Simulation summary

[LDA] Au2LaGe2 [I4/mmm, tetragonal]: unit-cell volume = 198.9 Å³, number of formula units Z = 2
[PBEsol] Cu2Rh4Zr3Hf3 [I4/mmm, tetragonal]: unit cell volume (24 atoms) = 405.6 Å³
[r2SCANh] alunite (KAl3S2O14H6): volume of the conventional unit cell (hexagonal axes, 78 atoms) = 726.2 Å³, volume per atom = 9.310 Å³
[PET-OMat-S (machine-learned potential)] Pb2Ge2Se3Te3 [Cm, monoclinic]: cell volume V = 582.5 Å³, number of formula units Z = 2